## Co4Mn3Al (space group Im-3m)
DFT-r2SCAN results
net moment: 12.09 μB per formula unit

## Ti3PtO (space group Pm-3m)
optB88-vdW results
remark: doubtful; another spin order may be lower
magnetic moment: 0.79 μB/formula unit

## OsGaAl2 (space group P42/mnm)
DFT-r2SCAN results
net moment per formula unit: 0.00 μB

## tricalcium diantimonide (space group P213)
r2SCAN+rVV10 results
magnetic moment per formula unit: 0.00 μB

## Co2ZrGe (space group Fm-3m)
DFT-r2SCAN results
net magnetic moment per formula unit: 2.0 μB

## Na3V(BO3)(PO4) (space group P21/m)
r2SCAN+U results
net moment: 2.00 μB per formula unit

## LaCu3Si2 (space group C2/m)
DFT-r2SCAN results
magnetic moment per formula unit: 0.00 μB

## SrIrO3 (space group Cmcm)
DFT-r2SCAN results
remark: other calculations of this phase find no net moment
magnetic moment per formula unit: 0.95 μB

## Sr2FePtO6 (space group P4/mmm)
DFT (LDA) results
remark: another spin order may be lower
net moment per formula unit: 4.24 μB

## PuOs2Si2 (space group I4/mmm)
DFT-HSE06 results
total magnetic moment per formula unit: 4.89 μB

## HfRh3 (space group Pm-3m)
DFT-r2SCAN results
magnetic moment: 0.00 μB/formula unit

## U2Ir2Ga (space group P4/mbm)
DFT-PBEsol results
remark: another spin order may be lower
magnetic moment: 0.66 μB/formula unit

## YNi5Ge3 (space group Cmcm)
DFT-r2SCAN results
magnetic moment per formula unit: 0.00 μB

## Co3PtAl4 (space group R3)
DFT-r2SCAN results
remark: another spin order may be lower
magnetic moment: 2.45 μB per formula unit

## InSn2S6 (space group P-3m1)
r2SCAN+rVV10 results
remark: the magnetic order is undecided
magnetic moment per formula unit: 1.00 μB

## NaGdTiO4 (space group Pnma)
r2SCAN+U results
remark: the magnetic order is undecided
total magnetic moment: 0.00 μB/formula unit

## NaCaSi4 (space group I-4m2)
DFT-r2SCAN results
total magnetic moment: 0.00 μB per formula unit

## L12 CrPt3 (space group Pm-3m)
SCAN+rVV10 results
total magnetic moment: 3.02 μB per formula unit

## Cs2MoTeF12 (space group P1)
r2SCAN+rVV10 results
magnetic moment per formula unit: 0.00 μB

## Hf3Os2AuHg (space group Cmmm)
DFT-r2SCAN results
net moment per formula unit: 0.00 μB

## BiCr7O12 (space group C2/m)
PBE+U results
remark: another spin order may be lower
net magnetic moment per formula unit: 21.0 μB

## chalcopyrite GaAlAs2 (space group I-42d)
r2SCANh results
total magnetic moment per formula unit: 0.00 μB

## Mg8ZnN6 (space group P63/mcm)
DFT-HSE06 results
magnetic moment: 0.00 μB/formula unit

## K2MgBr4 (space group Pbam)
r2SCAN+rVV10 results
net moment per formula unit: 0.00 μB